Calculated properties

With DFT (r2SCAN), we obtain for La4RuAg2 [C2/m] (remark: metallic, and in good metals electrons carry most of the heat) a B/G ratio of 3.33, a longitudinal wave velocity of 2.67 km/s, a shear sound velocity of 1.24 km/s, an average sound velocity of 1.39 km/s, a Debye temp. of 133 K and a minimum lattice thermal conductivity of 0.30 W/mK. Calculations on an ultrathin sheet of Ge₅S₆Sn with MACE-MPA-0 (machine-learned potential) yield a mixing enthalpy ΔH_mix with respect to GeS and SnS in the same 2D structure of 0.204 meV/atom. Calculations on AuPd₁₄Y [P4/mmm, no. 123] with DFT (r2SCAN) yield an yttrium electric field gradient (V_zz) of -1.59 ×10²¹ V/m² and an electric field gradient asymmetry η at the yttrium nucleus of 0.00. With r2SCAN+rVV10, we obtain for Pm-3m FeNi3(100) on Fd-3m MgSc2S4(100) a smallest cross-interface atomic separation of 2.18 Å and an interfacial dipole of -0.45 eV. Calculations on the (1 1 1) Bi₈Mg₈Ni₇Zn surface [F4̄3m, no. 216] with DFT (r2SCAN) (remark: on the Mg side of (111), nearest to Ni) yield a dissociative adsorption barrier of gas-phase H₂ (r2SCAN) of 0.18 eV and a H₂ dissociation TS energy (r2SCAN) of 0.18 eV. With DFT (PBEsol), we obtain for Se₂V [P6₃mc, no. 186] a magnetic moment per atom of 0.26 Bohr magnetons per atom. Calculations on the (1 0 0) tetragonal Heusler CoRh₂Sb surface (7.9 Å thin film) with hybrid DFT (HSE06) yield a near-Fermi-level density of states (DOS, window half-width ≈ 0.2 eV) of 0.383 states/eV per atom, a spin polarization near E_F of 2.24 % and a largest local spin magnetic moment μ_spin of 2.420 μ_B. With DFT (r2SCAN), we obtain for GdLuS3 [Cmcm] a formation energy per atom of -2.34 eV/atom. Calculations on Mn₉W₂Zr [R3̄m, no. 166] with DFT (r2SCAN) yield a n(Zr 4d) per atom summed over filled states of 3.3, a mean energy of the filled zirconium 4d states measured from the Fermi level of -2.21 eV, a n(W 5d) per atom summed over filled states of 5.1, a mean energy of the filled tungsten 5d states measured from the Fermi level of -2.43 eV, a n(Mn 3d) per atom summed over filled states of 5.7 and a mean energy of the filled manganese 3d states measured from the Fermi level of -2.85 eV. Calculations on O₂Si [Cc, no. 9] with HLE17 yield a calculated bandgap of 6.99 eV. In the lab, O2Si (phase not stated) shows a band gap of 9.0 eV (300 K). With SevenNet-0 (machine-learned potential), we obtain for LaNiO₂ [P4/mmm, no. 123] (biaxially strained by -1% in the (100) plane) a lowest zone-center optical phonon frequency (negative if imaginary) of -124.3 1/cm. Calculations on AuNTiV₂ [P4/mmm, no. 123] with DFT (r2SCAN) yield a 3d-projected local density of states at the Fermi level per eV per titanium atom of 0.54, a 3d-projected local density of states at the Fermi level per eV per vanadium atom of 0.52, a 5d-projected local density of states at the Fermi level per eV per gold atom of 0.094 and a 2p-projected local density of states at the Fermi level per eV per nitrogen atom of 0.044. Calculations on SrTiO3 [P4mm] with r2SCAN with HSE06 band edges (remark: By its imaginary polar vibration the perfect crystal would distort at 0 K, and these numbers are for the undistorted form) yield a Fermi-level limit for hole doping measured upward from the top of the valence band of 1.01 eV and an n-type pinning energy below the conduction band minimum of -1.20 eV. Calculations on HNdO [P4/nmm, no. 129] with r2SCAN shifted to the HSE06 gap (remark: 4f levels left out) yield a direct-transition absorption onset at α = 1 × 10⁴ cm⁻¹ of 4.05 eV, a calculated E_onset − E_g of 1.05 eV, a direct-transition absorption onset at α = 10 × 10⁴ cm⁻¹ of 4.48 eV, an absorption coefficient at 589 nm from direct transitions of 0.00 per μm and an ideal PCE at 0.5 μm absorber thickness (direct transitions only) of 0.0 %. Calculations on Cu₂Ni₃O₅ [C2/m, no. 12] with r2SCAN+U yield a density of 6.72 g/cc and an energy above the convex hull of competing phases of 19 meV/atom. With RPBE, we obtain for the (1 0 0) NaCl-type MnN surface a ΔE_O (RPBE) of 1.75 eV.